Calculated properties

When ZrNi2Rh [P4/mmm] is calculated with r2SCAN meta-GGA, the DOS at E_F is 0.64 per eV per atom.
We ran r2SCAN meta-GGA on cubic NiMoZrHf [F-43m] and found that its DOS at E_F is 0.49 per eV per atom.
When CrMn2FeN [P4/mmm] is calculated with r2SCAN meta-GGA, the DOS at E_F is 0.65 per eV per atom.
When Ag5Al2 [C2/m] is calculated with r2SCAN meta-GGA, the DOS at E_F is 0.26 per eV per atom.